Co2NiSi2 (R3m) / DFT (PBEsol) / unit cell volume (hexagonal axes, Z = 3): 158.2 Å³
cubic Na3SbSe4 (I-43m) / r2SCAN meta-GGA / unit cell volume: 421.0 Å³ / number of formula units Z: 2
trigonal Sn3Te2Se (P-3m1) / r²SCAN+rVV10 / unit cell volume: 179.4 Å³ / number of atoms in the cell: 6
tetragonal Pd2Cd5Ga (I4/mcm) / r2SCAN meta-GGA / unit cell volume: 600.0 Å³ / number of atoms in the cell: 32 / volume per atom: 18.75 Å³